DFT results

post-perovskite CaPtO3(001) covered by orthorhombic rubidium pentasulfide (001) by r2SCAN+rVV10 => shortest distance across the interface 1.62 angstrom
TiSi2-type RuAl2(001) covered by cubic SiC2N4(111) by r2SCAN+rVV10 => shortest distance across the interface 2.01 angstrom, interfacial dipole shift -0.340 eV